{"formula": "O2SSb2", "sg": "No. 15", "xc": "r2SCAN", "calculated bandgap [eV]": 1.46}
{"formula": "intermetallic MgMnPd2", "sg": "No. 166", "xc": "PBEsol", "ρ_calc [g/cm3]": 8.162, "mean NN distance [Å]": 2.680, "lattice parameter along the a axis [Å]": 4.377, "lattice constant c [Å]": 10.74, "mean Pd-site bond distance (CN = 8) [Å]": 2.682}